First-principles data

α-NbO2 (I41/a) by MS2 -> unit cell volume 1126 Å³, number of atoms in the cell 96
tetragonal Bi3O4Br (P4/mmm) by PBEsol -> unit cell volume (Z = 1) 142.2 Å³
hexagonal YV6Ge6 (P6/mmm) by r2SCAN -> unit cell volume (Z = 1) 199.3 Å³, volume per atom 15.33 Å³
cubic ordered Ba0.5Sr0.5TiO3 (Fm-3m) by PBEsol -> unit cell volume (40 atoms) 488.5 Å³